Within r2SCAN+U, NiSc2NpO8 (space group C2/m) is found to have a nearest-neighbour bond length d(Ni–O) of 1.88 angstrom, a nearest-neighbour bond length d(Np–O) of 1.90 angstrom and a nearest-neighbour bond length d(Sc–O) of 2.02 angstrom.
Au₂Pd₃Sb (space group Cmmm) was studied in r2SCAN, where its nearest-neighbour bond length d(Pd–Sb) equals 2.73 angstrom and its nearest-neighbour bond length d(Pd–Au) equals 2.83 angstrom.
ScMnNa₂Te₄ (space group P2/m) was studied in r2SCAN+rVV10, where its nearest-neighbour bond length d(Mn–Te) equals 2.84 angstrom, its nearest-neighbour bond length d(Sc–Te) equals 2.90 angstrom and its nearest-neighbour bond length d(Na–Te) equals 3.15 angstrom.
Within r2SCAN+rVV10, ZnCs₆Cl₈ (space group R3̄) is found to have a nearest-neighbour bond length d(Zn–Cl) of 2.52 angstrom and a nearest-neighbour bond length d(Cs–Cl) of 3.36 angstrom.
Within r2SCAN, WCaON₂ (space group P1) is found to have a nearest-neighbour bond length d(W–N) of 1.77 angstrom, a nearest-neighbour bond length d(W–O) of 1.93 angstrom and a nearest-neighbour bond length d(Ca–O) of 2.31 angstrom.
Al₈Cu₄Tm (space group I4/mmm) was studied in r2SCAN, where its nearest-neighbour bond length d(Cu–Al) equals 2.54 angstrom, its d_NN(Cu–Cu) equals 2.54 angstrom, its d_NN(Al–Al) equals 2.65 angstrom and its nearest-neighbour bond length d(Tm–Al) equals 3.03 angstrom.
Ra2Yb(BO3)2 (space group C2/m) was studied in r2SCAN, where its nearest-neighbour bond length d(B–O) equals 1.39 angstrom, its nearest-neighbour bond length d(Yb–O) equals 2.34 angstrom and its nearest-neighbour bond length d(Ra–O) equals 2.84 angstrom.
CsSnSbS3 (space group P21/m) was studied in r2SCAN+rVV10, where its nearest-neighbour bond length d(Sb–S) equals 2.40 angstrom, its nearest-neighbour bond length d(Sn–S) equals 2.57 angstrom and its nearest-neighbour bond length d(Cs–S) equals 3.45 angstrom.